Crystal	Space group	Method	Result
WMo₂Te₆	P6̄m2	r²SCAN+rVV10	unit cell volume (Z = 1) 239.0 Å³
cadmium tetraphosphide (CdP₄)	P4₁2₁2	r²SCAN+rVV10	conventional cell volume (20 atoms) 408.0 Å³
platinum digermanide (PtGe₂)	Pnnm	PET-OMat-S (machine-learned potential)	unit-cell volume (6 atoms) 109.2 Å³; volume per atom 18.20 Å³
TiBi	Pm3̄m	r2SCAN	unit cell volume 43.26 Å³; number of atoms in the cell 2
RbLiWO4	I-4	AM05	unit cell volume 266.7 Å³; number of formula units Z 2
CsCl-type TmCd	Pm-3m	revPBE	unit cell volume (Z = 1) 51.96 Å³
cobalt antimonate (CoSb₂O₆)	P4₂/mnm	r2SCAN	volume of the unit cell (Z = 2) 203.2 Å³
Zn₅S₄Te	I4̄m2	LDA	unit-cell volume 405.5 Å³; number of formula units Z 2
Ni₄Se₃O	I4̄2m	HSE06	cell volume V 255.6 Å³; number of formula units Z 2
strontium titanate (SrTiO₃)	P4mm	SevenNet-l3i5 (machine-learned potential)	volume of the unit cell 61.78 Å³; number of formula units Z 1
Nb₃Co₃Ir₂	Pmmm	r2SCAN	conventional cell volume (Z = 1) 113.3 Å³; volume per atom 14.16 Å³
VO₃	R3̄m	PET-OMat-S (machine-learned potential)	cell volume (hexagonal axes, Z = 3) 156.2 Å³; volume per atom 13.02 Å³
Mg4ZnO5	I4/mmm	r2SCAN	unit cell volume 187.8 Å³; number of formula units Z 2; volume per atom 9.390 Å³
Mg₂Al₂Se₅	P3̄m1	r²SCAN+D3(BJ)	cell volume (9 atoms) 206.3 Å³; volume per atom 22.92 Å³
spinel CdCr2O4	Fd-3m	revPBE	volume of the unit cell 667.0 Å³; number of atoms in the cell 56
Pd₆AlSnSi	P6̄	PBEsol	volume of the unit cell (9 atoms) 134.8 Å³
mercuric fluoride (HgF₂)	I4₁/amd	r2SCAN	volume of the conventional unit cell (12 atoms) 229.3 Å³
CoPtO3	Cmmm	r2SCAN	cell volume 212.9 Å³; number of formula units Z 4
Sc₈Si₂N₂Se₃S	C2/m	PBEsol	volume of the unit cell (32 atoms) 551.1 Å³; volume per atom 17.22 Å³
Ta3NbAu	P-1	r2SCAN	unit-cell volume (10 atoms) 177.9 Å³; volume per atom 17.79 Å³
C₁₀H₁₄Cl₂N₈O₃	P1̄	r²SCAN+rVV10	unit cell volume (74 atoms) 742.2 Å³; volume per atom 10.03 Å³
ordered Al₀.₅In₀.₅Sc	Pmmm	HSE12s	unit-cell volume 83.86 Å³; number of atoms in the cell 4
KAgC2	P4/mmm	PBEsol	unit cell volume (Z = 1) 93.94 Å³; volume per atom 23.48 Å³
Ba₂SnZrO₆	P4/mmm	MACE-MPA-0 (machine-learned potential)	cell volume 150.5 Å³; number of formula units Z 1
Hf₂ZrGa₃	Cmmm	PBEsol	unit cell volume (12 atoms) 214.2 Å³; volume per atom 17.85 Å³
Ga2Al2N3P	Cm	r2SCAN	cell volume (Z = 2) 208.8 Å³
cobalt rhodite (CoRh₂O₄)	Fd3̄m	HSE06	conventional cell volume (Z = 8) 613.2 Å³
LiBiO₂	C2/c	HSE06	unit cell volume (Z = 4) 304.6 Å³; volume per atom 19.04 Å³
Zr₂CN₄	P3̄m1	r2SCAN	unit cell volume 87.95 Å³; number of formula units Z 1
W₄ZnGeC₂	P6̄m2	PBEsol	cell volume 104.3 Å³; number of atoms in the cell 8
Li2PdPb	Fm-3m	r2SCAN	volume of the unit cell (Z = 4) 258.1 Å³
CoAuO2	P63/mmc	r²SCAN+U	unit cell volume 87.84 Å³; number of formula units Z 2